DFT results

Li3MnP2 (I-42d, #122) | r2SCAN meta-GGA | magnetic moment per formula unit: 4.00 μB
LiHSO4 (P1) | r2SCAN+rVV10 | magnetic moment per formula unit: 0.00 μB
FeRh4ZnSn2 (P4/mmm) | GGA-PBEsol (remark: another spin order may be lower) | magnetic moment per formula unit: 3.96 μB
KCrTe2 (P-3m1, #164) | r2SCAN+rVV10 (remark: the magnetic order is undecided) | magnetic moment per formula unit: 0.00 μB
wurtzite BP (P6_3mc, #186) | r2SCAN+rVV10 | magnetic moment per formula unit: 0.00 μB
NaBaP (P6_3/mmc, #194) | HSEsol | magnetic moment per formula unit: 0.00 μB
Si3(PO4)N3 (R3m, #160) | r2SCAN meta-GGA | magnetic moment per formula unit: 0.00 μB
La2AlSi2 (Pbam, #55) | r2SCAN meta-GGA | magnetic moment per formula unit: 0.00 μB